DFT results

As4 Ba3 Pt1 (Immm, No. 71) by r2SCAN+rVV10 -> formation energy relative to the convex hull 69 meV/atom, cohesion energy 4.22 eV/atom, electronic density of states at the Fermi level N(E_F) 0.23 per eV per atom, γ_band 4.32 mJ/(mol K²), calculated density 6.30 g/cm³, spin-orbit-corrected formation energy per atom -1.085 eV/atom
O1 Ti4 Zn2 (Fd-3m, No. 227) by r2SCAN -> formation energy relative to the convex hull 37 meV/atom, cohesion energy 4.47 eV/atom, electronic density of states at the Fermi level N(E_F) 0.52 per eV per atom, γ_band 8.61 mJ/(mol K²), calculated density 5.84 g/cm³
La1 Pt2 Si2 Y1 (P-3m1, No. 164) by r2SCAN -> formation energy relative to the convex hull 32 meV/atom, cohesion energy 6.03 eV/atom, electronic density of states at the Fermi level N(E_F) 0.70 per eV per atom, γ_band 9.84 mJ/(mol K²), calculated density 8.81 g/cm³, spin-orbit-corrected formation energy per atom -1.230 eV/atom
Cr1 Ta1 W2 (F-43m, No. 216) by r2SCAN -> formation energy relative to the convex hull 136 meV/atom, cohesion energy 6.80 eV/atom, electronic density of states at the Fermi level N(E_F) 0.50 per eV per atom, γ_band 4.68 mJ/(mol K²), calculated density 16.29 g/cm³, spin-orbit-corrected formation energy per atom 0.051 eV/atom
Au5 In1 La6 (Immm, No. 71) by r2SCAN -> formation energy relative to the convex hull 65 meV/atom, cohesion energy 4.39 eV/atom, electronic density of states at the Fermi level N(E_F) 0.72 per eV per atom, γ_band 20.4 mJ/(mol K²), calculated density 9.75 g/cm³, spin-orbit-corrected formation energy per atom -0.810 eV/atom
Ce2 Ni1 S4 (P2_1/m, No. 11) by r2SCAN -> formation energy relative to the convex hull 62 meV/atom, cohesion energy 5.30 eV/atom, electronic density of states at the Fermi level N(E_F) 0.71 per eV per atom, γ_band 11.76 mJ/(mol K²), calculated density 5.35 g/cm³
Ag1 Au2 Sc1 Zn2 (P-3m1, No. 164) by r2SCAN -> formation energy relative to the convex hull 21 meV/atom, cohesion energy 3.22 eV/atom, electronic density of states at the Fermi level N(E_F) 0.40 per eV per atom, γ_band 5.58 mJ/(mol K²), calculated density 10.95 g/cm³, spin-orbit-corrected formation energy per atom -0.457 eV/atom
Sr2CuAu (P21/m) by r2SCAN -> formation energy relative to the convex hull 20 meV/atom, cohesion energy 3.16 eV/atom, electronic density of states at the Fermi level N(E_F) 0.57 per eV per atom, γ_band 5.40 mJ/(mol K²), calculated density 6.27 g/cm³, spin-orbit-corrected formation energy per atom -0.444 eV/atom
Ge1 Ru5 Ta2 (Pbam, No. 55) by r2SCAN -> formation energy relative to the convex hull 0.0 meV/atom, cohesion energy 6.81 eV/atom, electronic density of states at the Fermi level N(E_F) 0.53 per eV per atom, γ_band 10.00 mJ/(mol K²), calculated density 13.44 g/cm³, spin-orbit-corrected formation energy per atom -0.405 eV/atom
Ca6 Ge1 In5 (Cmmm, No. 65) by r2SCAN -> formation energy relative to the convex hull 49 meV/atom, cohesion energy 2.94 eV/atom, electronic density of states at the Fermi level N(E_F) 0.40 per eV per atom, γ_band 11.2 mJ/(mol K²), calculated density 4.48 g/cm³
Ag1 Pd8 Pt2 (C2/m, No. 12) by r2SCAN -> formation energy relative to the convex hull 17 meV/atom, cohesion energy 4.29 eV/atom, electronic density of states at the Fermi level N(E_F) 1.30 per eV per atom, γ_band 33.8 mJ/(mol K²), calculated density 13.42 g/cm³, spin-orbit-corrected formation energy per atom -0.023 eV/atom
Al1 Si2 Th2 (Immm, No. 71) by r2SCAN -> formation energy relative to the convex hull 0.0 meV/atom, cohesion energy 5.62 eV/atom, electronic density of states at the Fermi level N(E_F) 0.50 per eV per atom, γ_band 5.95 mJ/(mol K²), calculated density 8.13 g/cm³, spin-orbit-corrected formation energy per atom -0.670 eV/atom
Co1 Ni1 Y6 (Pmc2_1, No. 26) by r2SCAN -> formation energy relative to the convex hull 17 meV/atom, cohesion energy 4.38 eV/atom, electronic density of states at the Fermi level N(E_F) 0.85 per eV per atom, γ_band 16.08 mJ/(mol K²), calculated density 5.13 g/cm³
SrMgIn6 (P4/mmm) by r2SCAN -> formation energy relative to the convex hull 59 meV/atom, cohesion energy 2.47 eV/atom, electronic density of states at the Fermi level N(E_F) 0.34 per eV per atom, γ_band 6.40 mJ/(mol K²), calculated density 5.87 g/cm³
Al3 Au5 (Cm, No. 8) by r2SCAN -> formation energy relative to the convex hull 54 meV/atom, cohesion energy 3.79 eV/atom, electronic density of states at the Fermi level N(E_F) 0.21 per eV per atom, γ_band 4.00 mJ/(mol K²), calculated density 12.56 g/cm³, spin-orbit-corrected formation energy per atom -0.320 eV/atom
ordered Sr0.5Ca1.5Au (C2/m, No. 12) by r2SCAN -> formation energy relative to the convex hull 57 meV/atom, cohesion energy 3.06 eV/atom, electronic density of states at the Fermi level N(E_F) 0.67 per eV per atom, γ_band 4.71 mJ/(mol K²), calculated density 5.21 g/cm³, spin-orbit-corrected formation energy per atom -0.585 eV/atom
Ga1 Zn2 (Pnma, No. 62) by r2SCAN -> formation energy relative to the convex hull 55 meV/atom, cohesion energy 1.87 eV/atom, electronic density of states at the Fermi level N(E_F) 0.23 per eV per atom, γ_band 1.65 mJ/(mol K²), calculated density 6.96 g/cm³
Mg1 Mo1 Ru2 (P4/mmm, No. 123) by r2SCAN -> formation energy relative to the convex hull 32 meV/atom, cohesion energy 5.05 eV/atom, electronic density of states at the Fermi level N(E_F) 0.50 per eV per atom, γ_band 4.72 mJ/(mol K²), calculated density 9.04 g/cm³
Au1 Ni2 Zn4 (I4/mmm, No. 139) by r2SCAN -> formation energy relative to the convex hull 107 meV/atom, cohesion energy 2.79 eV/atom, electronic density of states at the Fermi level N(E_F) 0.37 per eV per atom, γ_band 6.09 mJ/(mol K²), calculated density 9.56 g/cm³, spin-orbit-corrected formation energy per atom -0.134 eV/atom
B1 N2 Zr4 (Cmcm, No. 63) by r2SCAN -> formation energy relative to the convex hull 56 meV/atom, cohesion energy 6.85 eV/atom, electronic density of states at the Fermi level N(E_F) 0.31 per eV per atom, γ_band 5.04 mJ/(mol K²), calculated density 6.72 g/cm³
1T'-WTe2 (P21/m) by r2SCAN+rVV10 -> formation energy relative to the convex hull 0.0 meV/atom, cohesion energy 4.58 eV/atom, electronic density of states at the Fermi level N(E_F) 0.13 per eV per atom, γ_band 0.93 mJ/(mol K²), calculated density 9.23 g/cm³, spin-orbit-corrected formation energy per atom -0.097 eV/atom; vs lab value: WTe2 (Pmn21): density = 9.43 g/cm³, formation enthalpy = -38 kJ/mol, or -0.131 eV/atom (single crystal, 298.15 K, fluorine combustion calorimetry)
Br1 Cl5 Ir1 Rb2 (I4mm, No. 107) by r2SCAN+rVV10 -> formation energy relative to the convex hull 4 meV/atom, cohesion energy 3.37 eV/atom, electronic density of states at the Fermi level N(E_F) 0.66 per eV per atom, γ_band 13.95 mJ/(mol K²), calculated density 4.29 g/cm³, spin-orbit-corrected formation energy per atom -1.469 eV/atom
Rh5PdGa4 (P4/mmm) by r2SCAN -> formation energy relative to the convex hull 35 meV/atom, cohesion energy 4.84 eV/atom, electronic density of states at the Fermi level N(E_F) 0.56 per eV per atom, γ_band 13.1 mJ/(mol K²), calculated density 10.85 g/cm³
Al1 Ga2 Pd4 Y1 (R-3m, No. 166) by r2SCAN -> formation energy relative to the convex hull 62 meV/atom, cohesion energy 4.53 eV/atom, electronic density of states at the Fermi level N(E_F) 0.38 per eV per atom, γ_band 7.12 mJ/(mol K²), calculated density 8.48 g/cm³
Ga1 Si2 Sr6 (Immm, No. 71) by r2SCAN -> formation energy relative to the convex hull 79 meV/atom, cohesion energy 2.89 eV/atom, electronic density of states at the Fermi level N(E_F) 0.65 per eV per atom, γ_band 13.77 mJ/(mol K²), calculated density 3.36 g/cm³
Ir6 Ti3 V1 (P2_1/m, No. 11) by r2SCAN -> formation energy relative to the convex hull 78 meV/atom, cohesion energy 6.90 eV/atom, electronic density of states at the Fermi level N(E_F) 0.57 per eV per atom, γ_band 13.5 mJ/(mol K²), calculated density 15.4 g/cm³, spin-orbit-corrected formation energy per atom -0.750 eV/atom
Ga2 Pd3 Sc2 (C2/m, No. 12) by r2SCAN -> formation energy relative to the convex hull 77 meV/atom, cohesion energy 4.53 eV/atom, electronic density of states at the Fermi level N(E_F) 0.50 per eV per atom, γ_band 8.26 mJ/(mol K²), calculated density 7.61 g/cm³
B6 Nb4 Ta1 (Cmmm, No. 65) by r2SCAN -> formation energy relative to the convex hull 14 meV/atom, cohesion energy 7.27 eV/atom, electronic density of states at the Fermi level N(E_F) 0.26 per eV per atom, γ_band 6.8 mJ/(mol K²), calculated density 8.66 g/cm³, spin-orbit-corrected formation energy per atom -0.834 eV/atom
Ti4MnRh3 (P4/mmm) by r2SCAN -> formation energy relative to the convex hull 28 meV/atom, cohesion energy 5.46 eV/atom, electronic density of states at the Fermi level N(E_F) 0.84 per eV per atom, γ_band 15.84 mJ/(mol K²), calculated density 8.09 g/cm³
Al3 La2 Si1 (Pmm2, No. 25) by r2SCAN -> formation energy relative to the convex hull 8 meV/atom, cohesion energy 4.52 eV/atom, electronic density of states at the Fermi level N(E_F) 0.39 per eV per atom, γ_band 5.46 mJ/(mol K²), calculated density 4.39 g/cm³
Co1 Ir2 Zr1 (P4/mmm, No. 123) by r2SCAN -> formation energy relative to the convex hull 68 meV/atom, cohesion energy 6.74 eV/atom, electronic density of states at the Fermi level N(E_F) 0.64 per eV per atom, γ_band 6.00 mJ/(mol K²), calculated density 14.87 g/cm³, spin-orbit-corrected formation energy per atom -0.572 eV/atom
Ga3 Ni5 (Pbam, No. 55) by r2SCAN -> formation energy relative to the convex hull 0.0 meV/atom, cohesion energy 4.33 eV/atom, electronic density of states at the Fermi level N(E_F) 0.53 per eV per atom, γ_band 10.00 mJ/(mol K²), calculated density 9.08 g/cm³